First-principles data

DFT (LDA) gives the Zn-In-Sn compound Zn₂InSn₂ (space group I4/mmm) a unit cell volume of 220.9 Å³, a number of atoms in the cell of 10 and a volume per atom of 22.09 Å³.
PBE0 predicts that Ga₇P₂As₂Sb₃ (space group R3m) has a unit cell volume (hexagonal axes) of 1032 Å³, a number of formula units Z of 3 and a volume per atom of 24.58 Å³.
DFT (PBEsol) gives the Ti-Tc-Ag compound Ti₃Tc₂Ag₇ (space group P4/mmm) a unit cell volume (Z = 1) of 192.6 Å³.
PET-OMat-S (machine-learned potential) gives the Fe-Ni compound Fe₅Ni (space group Cmmm) a unit cell volume (12 atoms) of 138.4 Å³ and a volume per atom of 11.53 Å³.
DFT (r2SCAN) gives fluorite titanium dioxide a unit cell volume of 110.2 Å³ and a number of atoms in the cell of 12.
PET-MAD-S 1.6 (machine-learned potential) predicts that PtPb4 (space group Ccce) has a unit cell volume of 563.1 Å³ and a number of atoms in the cell of 20.
HISS predicts that MgCd2HgTe4 (space group P-42m) has a unit cell volume of 275.3 Å³, a number of formula units Z of 1 and a volume per atom of 34.41 Å³.
DFT (PBE) predicts that V3ReB4 (space group Pmm2) has a unit cell volume of 74.40 Å³, a number of atoms in the cell of 8 and a volume per atom of 9.300 Å³.
DFT (r2SCAN) gives ThNi2B2 (space group I4/mmm) a unit cell volume (Z = 2) of 128.5 Å³.
r2SCAN+rVV10 gives ZnHPO4·H2O (space group P-1) a unit cell volume of 561.0 Å³, a number of atoms in the cell of 60 and a volume per atom of 9.350 Å³.
DFT (r2SCAN) gives the K-Hg-In compound KHgIn₃ (space group I4mm) a unit cell volume of 292.4 Å³ and a number of atoms in the cell of 10.
DFT (LDA) predicts that MgZnSe2 (space group Pmn21) has a unit cell volume of 193.6 Å³, a number of atoms in the cell of 8 and a volume per atom of 24.20 Å³.
DFT (PBEsol) gives the Au-Pd-In-Sn compound AuPd₂InSn₂ (space group P3̄m1) a unit cell volume of 116.2 Å³ and a number of atoms in the cell of 6.
DFT (r2SCAN) gives CdZn4O5 (space group I-4) a unit cell volume of 251.2 Å³ and a number of formula units Z of 2.
r2SCAN+rVV10 gives BiScTe3 (space group Pnma) a unit cell volume (20 atoms) of 658.8 Å³.
PET-OMat-S (machine-learned potential) gives the Fe-Ni-Pt compound FeNi₄Pt₄ (space group I4/mmm) a unit cell volume (18 atoms) of 236.8 Å³ and a volume per atom of 13.16 Å³.
DFT (PBE) predicts that PdPtAsI (space group P3m1) has a unit cell volume of 87.12 Å³ and a number of atoms in the cell of 4.
vdW-DF3-opt2 predicts that SiTe (space group R3m) has a unit cell volume (hexagonal axes, Z = 3) of 149.9 Å³.
DFT (PBEsol) predicts that SiGe (space group C2/m) has a unit cell volume of 340.6 Å³, a number of formula units Z of 8 and a volume per atom of 21.29 Å³.
DFT (PBE) predicts that delta-Ni2Al3 (space group P-3m1) has a unit cell volume (5 atoms) of 69.42 Å³ and a volume per atom of 13.88 Å³.
DFT (r2SCAN) predicts that the Lu-Sn compound LuSn₄ (space group R3̄m) has a unit cell volume (hexagonal axes, Z = 3) of 476.8 Å³ and a volume per atom of 31.79 Å³.
HISS gives La₄S₄TeSe (space group C2/m) a unit cell volume of 692.3 Å³ and a number of atoms in the cell of 20.
DFT (r2SCAN) gives α-cristobalite aluminium phosphate a unit cell volume (Z = 4) of 353.4 Å³.
DFT (r2SCAN) gives the Ti-Zn-Ga compound Ti₄ZnGa₅ (space group P4/m) a unit cell volume (Z = 1) of 154.3 Å³.
hybrid DFT (HSE06) gives Sn3HgZn3S7 (space group R3m) a unit cell volume (hexagonal axes, Z = 3) of 1111 Å³.
vdW-DF2 gives PtPdCuSn (space group I-4m2) a unit cell volume of 141.2 Å³, a number of formula units Z of 2 and a volume per atom of 17.64 Å³.
HISS gives GdCoSi3 (space group Fmm2) a unit cell volume (Z = 4) of 305.1 Å³.
DFT (PBEsol) predicts that Ge6C5 (space group C2/m) has a unit cell volume (Z = 2) of 254.3 Å³.
DFT (r2SCAN) predicts that Hf2N2Po (space group P42/nmc) has a unit cell volume of 198.1 Å³ and a number of formula units Z of 2.
MACE-MPA-0 (machine-learned potential) predicts that the Nb-W compound NbW₃ (space group Cmmm) has a unit cell volume (Z = 2) of 132.2 Å³.
DFT (PBE) predicts that Hf2SnSiO8 (space group I-4m2) has a unit cell volume of 294.5 Å³ and a number of formula units Z of 2.
DFT (r2SCAN) predicts that BaAgScSeS₂ (space group Cmcm) has a unit cell volume (24 atoms) of 576.5 Å³ and a volume per atom of 24.02 Å³.